Calculated properties

| formula | symmetry | functional | remark | result |
|---|---|---|---|---|
| Cs2Co3TiF12 | C2/m | PBE+U | - | unit-cell volume 603.0 Å³; number of formula units Z 2; volume per atom 16.75 Å³ |
| rhombohedral Li14Ba2Pt3 | R32, #155 | DFT (r2SCAN) | - | unit-cell volume (hexagonal axes) 1129 Å³; number of formula units Z 3; volume per atom 19.81 Å³ |
| trigonal RbAu3PI | P3m1, #156 | DFT (LDA) | doubtful: it relaxed to a cell whose proportions differ from the given one's by over 8% | unit-cell volume (Z = 1) 166.6 Å³ |
| tetragonal Ba4Bi2S | I4/mmm, #139 | hybrid DFT (HSE06) | - | unit-cell volume 625.6 Å³; number of atoms in the cell 14; volume per atom 44.68 Å³ |
| cubic Sc2RuIr | Fm-3m, #225 | DFT (PBEsol) | - | unit-cell volume 256.4 Å³; number of formula units Z 4; volume per atom 16.02 Å³ |
| tetragonal Ti4WC5 | I4/m, #87 | DFT (r2SCAN) | - | unit-cell volume 202.0 Å³; number of formula units Z 2 |
| LaGaAl | P-6m2 | DFT (PBEsol) | - | unit-cell volume 71.34 Å³; number of formula units Z 1; volume per atom 23.78 Å³ |
| Pt3Cu | Cmmm | DFT (PBEsol) | - | unit-cell volume 113.8 Å³; number of atoms in the cell 8 |
| tetragonal MgHg4S5 | I-4, #82 | DFT (PBEsol) | - | unit-cell volume 497.1 Å³; number of formula units Z 2; volume per atom 24.86 Å³ |
| rhombohedral Os2Pt | R-3m, #166 | DFT (r2SCAN) | - | unit-cell volume (hexagonal axes) 259.7 Å³; number of formula units Z 6 |
| cubic perovskite PbSnO3 | Pm-3m, #221 | DFT (r2SCAN) | - | unit-cell volume (Z = 1) 67.97 Å³ |
| Hg4S3Se | C2/m | DFT (r2SCAN) | - | unit-cell volume 349.4 Å³; number of atoms in the cell 16 |
| cubic Cs2KAlCl6 | Fm-3m, #225 | DFT (r2SCAN) | - | unit-cell volume (40 atoms) 1206 Å³ |
| monoclinic Tl2Cu2ZrS4 | C2/m, #12 | DFT (r2SCAN) | - | unit-cell volume (Z = 2) 382.1 Å³ |
| monoclinic Sr2As2O2S3 | C2/m, #12 | DFT (PBEsol) | - | unit-cell volume (18 atoms) 355.5 Å³ |
| monoclinic In2ScB2N5 | Cm, #8 | DFT (r2SCAN) | - | unit-cell volume 214.6 Å³; number of atoms in the cell 20; volume per atom 10.73 Å³ |
| orthorhombic Cs2Pt3S4 | Fmmm, #69 | DFT (PBE) | - | unit-cell volume (36 atoms) 1032 Å³; volume per atom 28.68 Å³ |
| orthorhombic Y2Cu2O5 | Pna21, #33 | hybrid DFT (HSE06) | - | unit-cell volume 470.9 Å³; number of atoms in the cell 36; volume per atom 13.08 Å³ |
| tetragonal MgGeSi2P4 | I-4, #82 | DFT (PBE) | - | unit-cell volume (16 atoms) 335.6 Å³; volume per atom 20.97 Å³ |
| ScBi3V2O9 | C2/m | DFT (PBEsol) | - | unit-cell volume (30 atoms) 373.5 Å³ |
| monoclinic Sn4Hf3GeN8 | Pm, #6 | optB88-vdW | - | unit-cell volume 267.4 Å³; number of formula units Z 1 |
| hexagonal MoTe2 | P63/mmc, #194 | HSE06+D3 | - | unit-cell volume 137.4 Å³; number of atoms in the cell 6; volume per atom 22.90 Å³ |
| cubic MgCdAg2 | Fm-3m, #225 | DFT (PBEsol) | - | unit-cell volume 285.7 Å³; number of atoms in the cell 16 |
| orthorhombic Ag3Sn | Imm2, #44 | MACE-MPA-0 (machine-learned potential) | - | unit-cell volume (8 atoms) 157.9 Å³; volume per atom 19.73 Å³ |
| orthorhombic HfGe7N8O4 | Imm2, #44 | hybrid DFT (HSE06) | - | unit-cell volume (Z = 2) 540.2 Å³; volume per atom 13.50 Å³ |
| Cs2K4S3 | P6322 | DFT (r2SCAN) | - | unit-cell volume 574.4 Å³; number of atoms in the cell 18 |
| hexagonal Gd5Si3 | P63/mcm, #193 | PET-OMat (a learned potential that was trained on PBE), at its own relaxed structure and not DFT's | - | unit-cell volume 403.5 Å³; number of atoms in the cell 16; volume per atom 25.22 Å³ |
| monoclinic CaYS2 | C2/m, #12 | DFT (r2SCAN) | - | unit-cell volume 174.9 Å³; number of formula units Z 2 |
| hexagonal Ti4GaSn | P-6m2, #187 | HSE12s | - | unit-cell volume 101.8 Å³; number of atoms in the cell 6; volume per atom 16.97 Å³ |
| rhombohedral Ti4SiN3 | R-3m, #166 | DFT (r2SCAN) | - | unit-cell volume (hexagonal axes, Z = 6) 522.2 Å³ |
| SbSeBr | P3m1 | HSE06+D3 | - | unit-cell volume (3 atoms) 91.05 Å³ |
| tetragonal Ba2NbSnO6 | P4/mmm, #123 | DFT (LDA) | - | unit-cell volume (Z = 1) 139.0 Å³ |